- HfMo2O8 (P213): r2SCAN average volume per atom 17.4 Å³ per atom
- CClO2Rb (C2/m): HSE06 theoretical band gap 5.46 eV
- Li2CoCrO4 (R-3m): r2SCAN+U net spin moment 0.00 μB/atom
- Be4HgTe5 (I-4): vdW-DF-cx theoretical minimum direct band gap 2.235 eV